First-principles data

Au$_2$CaCd$_5$ [Immm], (103) surface plane by GGA-PBEsol → electron work function 3.9 eV
Hf$_2$PdSb$_3$ [P$\bar{4}$m2], (101) surface plane, Sb-terminated, with Pd beneath by r²SCAN → electron work function 4.8 eV
Co$_3$Si$_2$U [C2/m], (010) surface plane by r2SCAN+rVV10 → electron work function 4.0 eV
Fe$_4$Ni [R$\bar{3}$m], (11$\bar{2}$0) surface plane by r²SCAN → electron work function 4.8 eV
BiInS$_2$ [C2/m], (001) surface plane, terminated by a half-occupied layer of In, with S beneath by r2SCAN+rVV10 → electron work function 4.4 eV
ScMg2Rh [I4/mmm], (001) surface, ending in 2 Mg over Mg by r²SCAN → electron work function 3.3 eV
Rh$_3$Sn [P6$_3$/mmc], (10$\bar{1}$0) surface plane, t$_{film}$ = 14.5 Å by r²SCAN → electron work function 4.7 eV
cubic Laves phase Rh$_2$Y, (110) surface plane, YRh-terminated, with Rh beneath by r²SCAN → electron work function 3.5 eV
Ga$_2$LaPd$_2$Sc, (10-10) film, approx. thickness 12 Å, Al instead of the outermost Ga by optPBE-vdW → electron work function 4.5 eV
AsAuZr$_4$ [P4/mcc], (101) surface plane, t$_{film}$ = 6.3 Å by LDA → electron work function 3.4 eV